cubic ZrO$_2$(111) covered by W(111) [Pm-3n] was studied in r2SCAN+rVV10 (remark: this method failed a lab check: work of separation), where its work of separation W$_{sep}$ equals 2.79 J m-2.
tetragonal Nd$_2$O$_2$Te(101) covered by orthorhombic ZrPtGe(001) was studied in r2SCAN+rVV10 (remark: this method failed a lab check: work of separation), where its work of separation W$_{sep}$ equals 1.52 J m-2.
tetragonal PbBrF(001) covered by trigonal La$_2$O$_2$Se(01-11) was studied in r2SCAN+rVV10, where its work of separation W$_{sep}$ equals 0.51 J m-2, its d$_{min}$ (film–substrate) equals 2.82 angstrom and its dipole-induced potential shift at the interface equals -1.18 eV.
Within r2SCAN+rVV10, orthorhombic ZrO$_2$(100) covered by cubic Sc$_2$O$_3$(100) is found to have a work of separation W$_{sep}$ of 1.80 J m-2, a d$_{min}$ (film–substrate) of 2.09 angstrom and a dipole-induced potential shift at the interface of -0.23 eV.
orthorhombic ZrSi(001) covered by hexagonal TaSi$_2$(10-11) was studied in r2SCAN+rVV10, where its work of separation W$_{sep}$ equals 2.86 J m-2, its d$_{min}$ (film–substrate) equals 2.33 angstrom and its work function difference (TaSi$_2$ minus ZrSi) equals 1.04 eV.
the Ca(111)/TaN-terminated ε-Fe2N-type Ta$_2$N(10−11) interface was studied in r2SCAN+rVV10, where its work of separation W$_{sep}$ equals 2.00 J m-2, its work of adhesion W$_{ad}$ (at most 2γ_metal) equals 1.12 J m-2, its contact angle θ equals 0 deg and its interfacial distance equals 1.95 angstrom.
Within r2SCAN+rVV10, Fd-3m YPt2(111) on P63/mmc La(0001) is found to have a work of separation W$_{sep}$ of 3.30 J m-2, a d$_{min}$ (film–substrate) of 2.75 angstrom and a work function difference (YPt$_2$ minus La) of 1.52 eV.
the Ta(110)/N-terminated ε-Fe2N-type Ta$_2$N(11−21) interface was studied in r2SCAN+rVV10, where its work of separation W$_{sep}$ equals 4.23 J m-2, its work of adhesion W$_{ad}$ (at most 2γ_metal) equals 4.23 J m-2, its contact angle θ equals 61.3 deg and its interfacial distance equals 1.29 angstrom.
HfO$_2$(001) [Pbca] covered by cubic V$_3$Sb(100) was studied in r2SCAN+rVV10 (remark: this method failed a lab check: work of separation), where its work of separation W$_{sep}$ equals 2.63 J m-2.
monoclinic Mg$_3$P$_2$O$_8$(011) covered by hexagonal LiPd(0001) was studied in r2SCAN+rVV10 (remark: this method failed a lab check: work of separation), where its work of separation W$_{sep}$ equals 0.69 J m-2.
Within r2SCAN+rVV10, P-6m2 MoC(10-10) on Pa-3 RuSe2(100) (remark: this method failed a lab check: work of separation) is found to have a work of separation W$_{sep}$ of 1.69 J m-2.
Within r2SCAN+rVV10, cubic Ge(100) covered by cubic Ta(110), lattice match 3 (remark: this method failed a lab check: work of separation) is found to have a work of separation W$_{sep}$ of 3.15 J m-2.
tetragonal YB$_4$(110) covered by cubic LaMg(100) was studied in r2SCAN+rVV10, where its work of separation W$_{sep}$ equals 3.72 J m-2, its d$_{min}$ (film–substrate) equals 2.69 angstrom and its work function difference (LaMg minus YB$_4$) equals -2.35 eV.
cubic SrCl$_2$(111) covered by tetragonal Mo$_3$B$_2$(110) was studied in r2SCAN+rVV10 (remark: this method failed a lab check: work of separation), where its work of separation W$_{sep}$ equals 0.895 J m-2.
Within r2SCAN+rVV10, Pm-3m Sr3SnO(110) on Immm Nb3B4(101), fit 2 is found to have a work of separation W$_{sep}$ of 1.98 J m-2, a d$_{min}$ (film–substrate) of 2.64 angstrom and a work function difference (Sr$_3$SnO minus Nb$_3$B$_4$) of -2.05 eV.
orthorhombic Cu$_2$SnTe$_3$(101) covered by cubic Cu(111) was studied in r2SCAN+rVV10, where its work of separation W$_{sep}$ equals 1.57 J m-2, its d$_{min}$ (film–substrate) equals 2.47 angstrom and its work function difference (Cu minus Cu$_2$SnTe$_3$) equals 0.573 eV.
cubic ScPt$_3$(110) covered by hexagonal YbSi$_2$(10-11) was studied in r2SCAN+rVV10, where its work of separation W$_{sep}$ equals 4.07 J m-2, its d$_{min}$ (film–substrate) equals 2.29 angstrom and its work function difference (YbSi$_2$ minus ScPt$_3$) equals -0.65 eV.
Within r2SCAN+rVV10, tetragonal BaS$_3$(001) covered by tetragonal ZnSnAs$_2$(110) is found to have a work of separation W$_{sep}$ of 0.66 J m-2, a d$_{min}$ (film–substrate) of 2.30 angstrom and a dipole-induced potential shift at the interface of -0.03 eV.
Within r2SCAN+rVV10, cubic Si(110) covered by orthorhombic YGe(111) (remark: this method failed a lab check: work of separation) is found to have a work of separation W$_{sep}$ of 2.24 J m-2.
cubic ZrO$_2$(110) covered by HfO$_2$(011) [Pbca] was studied in r2SCAN+rVV10, where its work of separation W$_{sep}$ equals 2.15 J m-2, its d$_{min}$ (film–substrate) equals 1.97 angstrom and its dipole-induced potential shift at the interface equals 0.701 eV.
Within r2SCAN+rVV10, cubic HfRu(100) covered by cubic ZrN(100), lattice match 2 is found to have a work of separation W$_{sep}$ of 3.17 J m-2, a d$_{min}$ (film–substrate) of 2.33 angstrom and a work function difference (ZrN minus HfRu) of -1.84 eV.
Fm-3m ThSe(100) on P-6m2 WC(10-10), fit 2 was studied in r2SCAN+rVV10, where its work of separation W$_{sep}$ equals 3.03 J m-2, its d$_{min}$ (film–substrate) equals 2.33 angstrom and its work function difference (ThSe minus WC) equals -2.88 eV.
Within r2SCAN+rVV10, orthorhombic LaInO$_3$(100) covered by cubic Ag(110) (remark: this method failed a lab check: work of separation) is found to have a work of separation W$_{sep}$ of 1.11 J m-2.
Within r2SCAN+rVV10, cubic ZnS(111)A covered by trigonal PtSe$_2$(0001) (remark: this method failed a lab check: work of separation) is found to have a work of separation W$_{sep}$ of 0.49 J m-2.
tetragonal CuGaSe$_2$(110) covered by orthorhombic RuB$_2$(110) was studied in r2SCAN+rVV10 (remark: this method failed a lab check: work of separation), where its work of separation W$_{sep}$ equals 1.48 J m-2.
the Pd(111)/rhombohedral perovskite-type LaAlO$_3$(10−14) interface was studied in r2SCAN+rVV10 (remark: this method failed a lab check: a work of adhesion's change between two substrates), where its work of separation W$_{sep}$ equals 1.36 J m-2, its work of adhesion W$_{ad}$ (at most 2γ_metal) equals 1.36 J m-2 and its contact angle θ equals 106 deg.
Within r2SCAN+rVV10, Fm-3m PtSn2(111) on F-43m GaAs(111)B (remark: this method failed a lab check: work of separation) is found to have a work of separation W$_{sep}$ of 1.16 J m-2.
Within r2SCAN+rVV10, orthorhombic NdGaO$_3$(001) covered by cubic TmIn$_3$(110) (remark: this method failed a lab check: work of separation) is found to have a work of separation W$_{sep}$ of 1.81 J m-2.
Within r2SCAN+rVV10, rhombohedral Al$_2$O$_3$(01-12) covered by monoclinic TiS$_3$(001) is found to have a work of separation W$_{sep}$ of 0.460 J m-2, a d$_{min}$ (film–substrate) of 2.76 angstrom and a dipole-induced potential shift at the interface of -0.675 eV.
Within r2SCAN+rVV10, R-3m Bi(0001) on Cmcm TaB(010) is found to have a work of separation W$_{sep}$ of 2.60 J m-2, a d$_{min}$ (film–substrate) of 2.82 angstrom and a work function difference (Bi minus TaB) of -0.38 eV.
orthorhombic PbZrO$_3$(001) covered by cubic TbMg(100) was studied in r2SCAN+rVV10 (remark: this method failed a lab check: work of separation), where its work of separation W$_{sep}$ equals 2.04 J m-2.
Within r2SCAN+rVV10, cubic SrTiO$_3$(100) covered by orthorhombic AgCuS(010) is found to have a work of separation W$_{sep}$ of 0.45 J m-2, a d$_{min}$ (film–substrate) of 2.62 angstrom and a dipole-induced potential shift at the interface of -0.72 eV.